{"formula": "Sr3Y2BiCu3FeO12", "sg": "Amm2", "xc": "r2SCAN meta-GGA", "Curie temperature [K]": 260, "mean-field estimate of the ordering temperature [K]": 564, "width of the magnon spectrum [meV]": 400}
{"formula": "Cr4GaAgSe8", "sg": "F-43m", "xc": "r2SCAN meta-GGA", "Curie temperature [K]": 134, "mean-field estimate of the ordering temperature [K]": 341, "Weiss constant θ [K]": 341, "width of the magnon spectrum [meV]": 78, "spin-wave stiffness coefficient [meV Å²]": 73, "magnetic exchange stiffness (A_ex) [pJ/m]": 1.2}